{"formula": "intermetallic InNiBi", "sg": "F-43m", "case": "(110) face, 11.2 Å thick", "xc": "HSE06", "remark": "doubtful: it includes the strain energy of another functional's geometry", "specific surface energy [J/m2]": 0.58}
{"formula": "Ca3Au2Zn2P4 (calcium gold zinc phosphide)", "sg": "P-3m1", "xc": "r²SCAN", "density of electronic states at ε_F [per eV per atom]": 0.065}
{"formula": "CdTe(001) covered by IrSn2", "xc": "r2SCAN with HSE06 band edges", "remark": "this method failed its lab check", "n-type barrier height [eV]": 0.49, "p-type barrier height [eV]": 0.75}
{"formula": "HgC4N3H5Cl2", "sg": "P21/m", "xc": "HSE06", "ε_∞": 3.23, "refractive index n": 1.80, "birefringence magnitude": 0.139, "normal-incidence reflectance below the band gap": 0.081, "electronic contribution to the polarizability [Å³ per formula unit]": 18.4}
{"formula": "Sr2GeO4", "sg": "Fddd", "case": "+0.8% uniaxial strain along [100]", "xc": "PET-OMAD-S+D3(BJ) (machine-learned potential)", "atomic volume [A^3/atom]": 15.5}
{"formula": "Sr2GaGeN", "sg": "P21/m", "xc": "HSE06 + spin-orbit coupling", "Seebeck coefficient α (undoped, direction of maximum σ, T = 300 K) [uV/K]": 629, "Seebeck coefficient α (undoped, direction of maximum σ, T = 600 K) [uV/K]": 356, "Seebeck coefficient α (undoped, direction of maximum σ, T = 900 K) [uV/K]": 265, "Seebeck coefficient α without doping (second most conductive axis, T = 300 K) [uV/K]": -517, "Seebeck coefficient α without doping (second most conductive axis, T = 600 K) [uV/K]": -320, "Seebeck coefficient α without doping (second most conductive axis, T = 900 K) [uV/K]": -249}
{"formula": "CsH2Br3", "sg": "C2/c", "xc": "r2SCAN+rVV10", "stiffness matrix element C11 [GPa]": 26.1, "stiffness matrix element C12 [GPa]": 13.5, "stiffness matrix element C13 [GPa]": 5.2, "stiffness matrix element C22 [GPa]": 17.8, "stiffness matrix element C23 [GPa]": 6.6, "stiffness matrix element C33 [GPa]": 17.8}
{"formula": "AgMgGaSe3 (silver magnesium gallium selenide)", "sg": "Cm", "case": "Ag-on-Mg antisite defect, at the defect's most favorable μ limit", "xc": "r2SCAN+rVV10 with HSE06 band edges", "formation energy at the VBM for charge state +1 [eV]": 1.24, "formation energy at the VBM for charge state 0 [eV]": 0.41, "formation energy at the VBM for charge state -1 [eV]": 0.70}